{"formula": "Sr2Cu(BO3)2", "sg": "C2/m", "case": "at 600 K", "xc": "r2SCAN", "cubic-to-harmonic force ratio in percent at classical thermal displacements": 20, "4ph percentage of the scattering rate of heat-carrying modes": 29, "percentage of lattice thermal conductivity from wave-like tunnelling": 27}
{"formula": "CdGa2SnAs4", "sg": "I-42m", "case": "at 600 K", "xc": "r2SCAN+rVV10", "cubic-to-harmonic force ratio in percent at classical thermal displacements": 25, "4ph percentage of the scattering rate of heat-carrying modes": 23, "percentage of lattice thermal conductivity from wave-like tunnelling": 3}
{"formula": "titanyl fluoride", "sg": "C2221", "case": "300 K", "xc": "r2SCAN+rVV10", "cubic-to-harmonic force ratio in percent at classical thermal displacements": 16, "4ph percentage of the scattering rate of heat-carrying modes": 8, "percentage of lattice thermal conductivity from wave-like tunnelling": 13}
{"formula": "Ag3Li2O6Pu", "sg": "C2/m", "case": "300 K", "xc": "r2SCAN", "cubic-to-harmonic force ratio in percent at classical thermal displacements": 17, "4ph percentage of the scattering rate of heat-carrying modes": 20, "percentage of lattice thermal conductivity from wave-like tunnelling": 5}
{"formula": "α′-aluminum trihydride", "case": "600 K", "xc": "r2SCAN", "cubic-to-harmonic force ratio in percent at classical thermal displacements": 27, "4ph percentage of the scattering rate of heat-carrying modes": 12, "percentage of lattice thermal conductivity from wave-like tunnelling": 6}
{"formula": "Ba2IrO6Yb", "sg": "Fm-3m", "case": "600 K", "xc": "r2SCAN", "cubic-to-harmonic force ratio in percent at classical thermal displacements": 21, "4ph percentage of the scattering rate of heat-carrying modes": 26, "percentage of lattice thermal conductivity from wave-like tunnelling": 11}
{"formula": "CuDyS2", "sg": "Pnma", "case": "300 K", "xc": "r2SCAN", "cubic-to-harmonic force ratio in percent at classical thermal displacements": 22, "4ph percentage of the scattering rate of heat-carrying modes": 19, "percentage of lattice thermal conductivity from wave-like tunnelling": 9}
{"formula": "LaSb3O9", "sg": "Cmcm", "case": "at 300 K", "xc": "r2SCAN", "cubic-to-harmonic force ratio in percent at classical thermal displacements": 13, "4ph percentage of the scattering rate of heat-carrying modes": 6, "percentage of lattice thermal conductivity from wave-like tunnelling": 5}
{"formula": "Ba6Lu2W3O18", "sg": "R-3m", "case": "at 600 K", "xc": "r2SCAN", "cubic-to-harmonic force ratio in percent at classical thermal displacements": 22, "4ph percentage of the scattering rate of heat-carrying modes": 19, "percentage of lattice thermal conductivity from wave-like tunnelling": 40}
{"formula": "thortveitite-type ytterbium pyrosilicate", "case": "300 K", "xc": "r2SCAN", "cubic-to-harmonic force ratio in percent at classical thermal displacements": 13, "4ph percentage of the scattering rate of heat-carrying modes": 13, "percentage of lattice thermal conductivity from wave-like tunnelling": 3}
{"formula": "O3SnTa", "sg": "C2", "case": "600 K", "xc": "r2SCAN", "cubic-to-harmonic force ratio in percent at classical thermal displacements": 21, "4ph percentage of the scattering rate of heat-carrying modes": 21, "percentage of lattice thermal conductivity from wave-like tunnelling": 22}
{"formula": "B2BeC2", "sg": "Pmmn", "case": "600 K", "xc": "r2SCAN", "cubic-to-harmonic force ratio in percent at classical thermal displacements": 15, "4ph percentage of the scattering rate of heat-carrying modes": 8, "percentage of lattice thermal conductivity from wave-like tunnelling": 3}
{"formula": "SSe2Sr3", "sg": "P-3m1", "case": "600 K", "xc": "r2SCAN+rVV10", "cubic-to-harmonic force ratio in percent at classical thermal displacements": 26, "4ph percentage of the scattering rate of heat-carrying modes": 18, "percentage of lattice thermal conductivity from wave-like tunnelling": 5}
{"formula": "Ga2O(PO4)", "sg": "P-1", "case": "at 300 K", "xc": "r2SCAN", "cubic-to-harmonic force ratio in percent at classical thermal displacements": 13, "4ph percentage of the scattering rate of heat-carrying modes": 20, "percentage of lattice thermal conductivity from wave-like tunnelling": 17}
{"formula": "Ag2PdPt3S8", "sg": "P2/m", "case": "600 K", "xc": "r2SCAN", "cubic-to-harmonic force ratio in percent at classical thermal displacements": 21, "4ph percentage of the scattering rate of heat-carrying modes": 17, "percentage of lattice thermal conductivity from wave-like tunnelling": 9}
{"formula": "nickel(II) selenite", "sg": "Pnma", "case": "300 K", "xc": "r2SCAN+U", "cubic-to-harmonic force ratio in percent at classical thermal displacements": 14, "4ph percentage of the scattering rate of heat-carrying modes": 4, "percentage of lattice thermal conductivity from wave-like tunnelling": 6}
{"formula": "potassium metastannate", "sg": "Pnma", "case": "300 K", "xc": "r2SCAN", "cubic-to-harmonic force ratio in percent at classical thermal displacements": 18, "4ph percentage of the scattering rate of heat-carrying modes": 19, "percentage of lattice thermal conductivity from wave-like tunnelling": 27}
{"formula": "Ca6FNSn2", "sg": "Fm-3m", "case": "600 K", "xc": "r2SCAN", "cubic-to-harmonic force ratio in percent at classical thermal displacements": 22, "4ph percentage of the scattering rate of heat-carrying modes": 23, "percentage of lattice thermal conductivity from wave-like tunnelling": 18}
{"formula": "BaPdWO6", "sg": "P312", "case": "at 600 K", "xc": "r2SCAN", "cubic-to-harmonic force ratio in percent at classical thermal displacements": 23, "4ph percentage of the scattering rate of heat-carrying modes": 11, "percentage of lattice thermal conductivity from wave-like tunnelling": 17}
{"formula": "elpasolite CrCs2F6K", "case": "300 K", "xc": "r2SCAN+U", "cubic-to-harmonic force ratio in percent at classical thermal displacements": 22, "4ph percentage of the scattering rate of heat-carrying modes": 26, "percentage of lattice thermal conductivity from wave-like tunnelling": 13}
{"formula": "Pd3S8V2", "sg": "P-3m1", "case": "600 K", "xc": "r2SCAN+rVV10", "cubic-to-harmonic force ratio in percent at classical thermal displacements": 25, "4ph percentage of the scattering rate of heat-carrying modes": 16, "percentage of lattice thermal conductivity from wave-like tunnelling": 8}
{"formula": "double perovskite La2NaO6Os", "case": "300 K", "xc": "r2SCAN", "cubic-to-harmonic force ratio in percent at classical thermal displacements": 16, "4ph percentage of the scattering rate of heat-carrying modes": 6, "percentage of lattice thermal conductivity from wave-like tunnelling": 9}
{"formula": "potassium trithioantimonate(III)", "sg": "P213", "case": "300 K", "xc": "r2SCAN+rVV10", "cubic-to-harmonic force ratio in percent at classical thermal displacements": 24, "4ph percentage of the scattering rate of heat-carrying modes": 11, "percentage of lattice thermal conductivity from wave-like tunnelling": 30}
{"formula": "ordered GaAs0.875P0.125", "sg": "F-43m", "case": "300 K", "xc": "r2SCAN", "cubic-to-harmonic force ratio in percent at classical thermal displacements": 16, "4ph percentage of the scattering rate of heat-carrying modes": 9}